DFT results

crystal & functional & r²SCAN+U emission energy E$_{em}$ of Mn²⁺ [eV] \\
\hline
brucite magnesium hydroxide & r²SCAN+U, scaled to measurement & 1.66 \\